Simulation summary

Within r2SCAN+rVV10 with HSE06 band edges, a missing Hg atom in Cu₂HgSiTe₃Se (space group Cm) (at the allowed chemical potentials that minimize its formation energy) is found to have a formation energy (EF = Eg/2) of 0.68 eV.
Within HSE06, with r2SCAN's spin-orbit correction, Ga₄AlAs₅ (space group I-4) is found to have a calculated absorber band gap in the cell of 1.56 eV. Experiment gives Al0.2Ga0.8As (alloy, F-43m) a band gap of 1.76 eV (film, low temperature, -400 mV bias, photocurrent onset).